Calculated properties

rhombohedral Gd1 Ni1 O2 in R$\bar{3}$m, rhombohedral by GGA-PBEsol -> length of lattice vector a 3.623 angstrom, lattice parameter c 16.43 angstrom, density ρ 6.615 g/cm^3, mean nearest-neighbor separation 1.902 angstrom
monoclinic As1 Se2 in C2, monoclinic, bromine-for-selenium substitution, on the 4c site with fractional coordinates (0.17, 0.79, 0.85) by r2SCAN+rVV10 with HSE06 band edges -> 0–0 transition energy for hole capture starting from charge state 0 0.99 eV, lattice relaxation energy for hole capture by the 0 charge state 0.65 eV, average phonon energy ⟨ħω⟩ for hole trapping at a defect of charge 0 11 meV, lower limit on the Huang–Rhys factor for hole capture by a center of charge 0 58.0, classical barrier height E$_b$ for nonradiative h⁺ capture at q = 0 0.04 eV
orthorhombic Br6 K1 Rb2 Ti1 in Pmmn, orthorhombic by r2SCAN+U+rVV10 -> formation energy from the elements -1.76 eV/atom
Ga2S3 in R-3m by r2SCAN+rVV10 shifted to the HSE06 gap -> ordinary index n$_o$ at 589 nm (E ⊥ c) 3.04, refractive index n$_c$ at 589 nm 2.94
BaPt2Ge in Pnma by r²SCAN -> Ba 5d PDOS at E$_F$ (states/eV/Ba atom) 0.40, Pt 5d PDOS at E$_F$ (states/eV/Pt atom) 0.23, Ge 4s PDOS at E$_F$ (states/eV/Ge atom) 0.038, Ge 4p PDOS at E$_F$ (states/eV/Ge atom) 0.55
Mg5SeS4 in I4/mmm, N on Se's site by r2SCAN with HSE06 band edges (remark: further charges may be stable) -> number of unpaired electrons in the 0 charge state 1, number of unpaired electrons in the -1 charge state 0.00
hexagonal Ag4 Au1 In3 in P$\bar{6}$m2, hexagonal by PET-OMat-S (machine-learned potential) -> atomic volume 21.1 A^3/atom
BaAg$_5$(11$\bar{2}$1) [P6/mmm] on a SrO(100) [Fm$\bar{3}$m] substrate by r2SCAN+rVV10 with HSE06 band edges (remark: this method failed a lab check: a barrier's change between two metals on one substrate) -> barrier height Φ$_{Bn}$ 1.98 eV, barrier height Φ$_{Bp}$ 2.79 eV
Fm-3m PtSn2(111) on Cmce Bi2TeO6(010) by r2SCAN+rVV10 with HSE06 band edges (remark: this method failed a lab check: a barrier's change between two metals on one substrate) -> barrier height Φ$_{Bn}$ 0.40 eV, barrier height Φ$_{Bp}$ 2.56 eV
beta-GaS in P63/mmc, Pd substituting for Ga, 1 in 16 by PBEsol+DMFT -> maximum dynamically screened moment of a d shell in the paramagnetic state 0.105 Bohr magnetons, max. d-shell μ$_{inst}$ 0.752 Bohr magnetons
tetragonal Al8 Cu4 Y1 in I4/mmm, tetragonal by r²SCAN -> compression modulus 114 GPa
Ba5Sr2Nb3O15 in I4 by r²SCAN -> formation energy from the elements -3.08 eV/atom